DFT results

Calculations on TeO<sub>3</sub> (space group P-42<sub>1</sub>c, No. 114) with rev-vdW-DF2 yield a volume of the conventional unit cell (32 atoms) of 397.0 Å³ and a volume per atom of 12.41 Å³. With DFT-LDA, we obtain for InSb<sub>2</sub>S<sub>4</sub>Cl (space group C2/m, No. 12) a cell volume V of 730.6 Å³ and a number of atoms in the cell of 32. With r²SCAN+rVV10, we obtain for HgBiO<sub>2</sub>Cl (space group Pnma, No. 62) a unit-cell volume (20 atoms) of 411.0 Å³ and a volume per atom of 20.55 Å³. With GGA-PBE, we obtain for ZnCd<sub>3</sub>S<sub>3</sub>Se (space group R3m, No. 160) a conventional cell volume (hexagonal axes) of 608.8 Å³ and a number of formula units Z of 3. With AM05, we obtain for ZrPtGe (space group F-43m) a volume of the unit cell of 231.4 Å³ and a number of formula units Z of 4. Calculations on Co<sub>2</sub>Fe<sub>3</sub> (space group Fmmm, No. 69) with MEAM (force field) yield a unit cell volume of 229.1 Å³ and a number of atoms in the cell of 20. Calculations on KSbO<sub>2</sub> (space group C2/c, No. 15) with r²SCAN+rVV10 yield a cell volume V of 289.6 Å³, a number of atoms in the cell of 16 and a volume per atom of 18.10 Å³. Calculations on Na<sub>3</sub>PS<sub>4</sub> (space group P-43m, No. 215) with r²SCAN+rVV10 yield a cell volume of 307.8 Å³ and a number of formula units Z of 1.